tetragonal SrPdF4 (space group I4/mcm)
functional: DFT-r2SCAN
constant-volume heat capacity at 50 K: 30.6 J/(mol K)
constant-volume heat capacity at 100 K: 71.4 J/(mol K)
constant-volume heat capacity at 200 K: 113.4 J/(mol K)
constant-volume heat capacity at 298 K: 130.2 J/(mol K)
constant-volume heat capacity at 600 K: 144.0 J/(mol K)
constant-volume heat capacity at 1000 K: 147.6 J/(mol K)

tetragonal ScAl2Ge (space group I4/mmm)
functional: r²SCAN, quasi-harmonic to first order, at constant pressure, with the electrons' part, if any
r2SCAN-calculated heat capacity Cp at 300 K: 94.0 J/(mol K)

amorphous Co–Fe–Al–B (45 at.% Co, 35 at.% Fe, 10 at.% Al and 10 at.% B)
functional: DFT-r2SCAN
remark: a learned potential made the glass
vibrational entropy at 300 K: 3.18 k_B per atom
zero-point energy: 44.1 meV per atom

NiCoO2 (space group R-3m)
functional: PBEsol+DMFT
electronic specific heat coefficient C_el/T: 11.952 mJ/(mol K²)

LiAgRuBr6 (space group P-31c)
functional: r²SCAN+rVV10
ΔE_hull: 8 meV per atom
cohesive energy: 2.93 eV/atom
total DOS at the Fermi energy: 0.35 per eV per atom
bare linear specific-heat coefficient γ_b: 7.38 mJ/(mol K²)
density ρ: 5.15 g cm⁻³

cubic CuHgCr4S8 (space group F-43m)
functional: DFT-r2SCAN
ΔE_hull: 22 meV per atom
cohesive energy: 3.85 eV/atom
total DOS at the Fermi energy: 0.38 per eV per atom
bare linear specific-heat coefficient γ_b: 12.6 mJ/(mol K²)
density ρ: 4.73 g cm⁻³
E_form (SOC): -0.855 eV/atom

tetragonal Ti2IrPdCu2In2 (space group P-4m2)
functional: DFT-r2SCAN
ΔE_hull: 73 meV per atom
cohesive energy: 4.56 eV/atom
total DOS at the Fermi energy: 0.57 per eV per atom
bare linear specific-heat coefficient γ_b: 10.72 mJ/(mol K²)
density ρ: 9.99 g cm⁻³
E_form (SOC): -0.408 eV/atom

tetragonal BaRhGe3 (space group I4mm)
functional: DFT-r2SCAN
constant-volume heat capacity at 50 K: 46.5 J/(mol K)
constant-volume heat capacity at 100 K: 91.5 J/(mol K)
constant-volume heat capacity at 200 K: 114.5 J/(mol K)
constant-volume heat capacity at 298 K: 120.0 J/(mol K)
constant-volume heat capacity at 600 K: 123.5 J/(mol K)
constant-volume heat capacity at 1000 K: 124.5 J/(mol K)

Ti3Ga2 (space group R-3m)
functional: PBEsol+DMFT
electronic specific heat coefficient C_el/T: 20.105 mJ/(mol K²)

tetragonal Sr2HfNiO6 (space group P4/mmm)
functional: PBEsol+DMFT
electronic specific heat coefficient C_el/T: 3.96 mJ/(mol K²)

monoclinic BaBiGaO4 (space group P2_1/m)
functional: DFT-r2SCAN
phonon contribution to the entropy (T = 50 K): 30.8 J/(mol K)
phonon contribution to the entropy (T = 100 K): 74.9 J/(mol K)
phonon contribution to the entropy (T = 200 K): 144.9 J/(mol K)
phonon contribution to the entropy (T = 298 K): 198.1 J/(mol K)
phonon contribution to the entropy (T = 600 K): 307.3 J/(mol K)
phonon contribution to the entropy (T = 1000 K): 392.7 J/(mol K)

Y2Rh3Ir3B4 (space group P2/m)
functional: DFT-r2SCAN
ΔE_hull: 22 meV per atom
cohesive energy: 6.66 eV/atom
total DOS at the Fermi energy: 0.34 per eV per atom
bare linear specific-heat coefficient γ_b: 9.6 mJ/(mol K²)
density ρ: 11.58 g cm⁻³
E_form (SOC): -0.763 eV/atom

hexagonal Zr2CuGa3 (space group P6_3/mmc)
functional: DFT-r2SCAN
ΔE_hull: 52 meV per atom
cohesive energy: 4.51 eV/atom
total DOS at the Fermi energy: 0.49 per eV per atom
bare linear specific-heat coefficient γ_b: 6.96 mJ/(mol K²)
density ρ: 7.66 g cm⁻³

Hf3ZrZn4 (space group P4/mmm)
functional: DFT-r2SCAN
ΔE_hull: 20 meV per atom
cohesive energy: 4.09 eV/atom
total DOS at the Fermi energy: 0.20 per eV per atom
bare linear specific-heat coefficient γ_b: 3.68 mJ/(mol K²)
density ρ: 10.36 g cm⁻³
E_form (SOC): -0.260 eV/atom

orthorhombic FeCoNiPt (space group Pmmm)
functional: DFT-r2SCAN
ΔE_hull: 5 meV per atom
cohesive energy: 5.15 eV/atom
total DOS at the Fermi energy: 0.50 per eV per atom
bare linear specific-heat coefficient γ_b: 4.68 mJ/(mol K²)
density ρ: 12.43 g cm⁻³
E_form (SOC): -0.218 eV/atom

orthorhombic Cu2NiAl (space group Pmmn)
functional: DFT-r2SCAN
ΔE_hull: 60 meV per atom
cohesive energy: 4.29 eV/atom
total DOS at the Fermi energy: 0.37 per eV per atom
bare linear specific-heat coefficient γ_b: 3.48 mJ/(mol K²)
density ρ: 7.59 g cm⁻³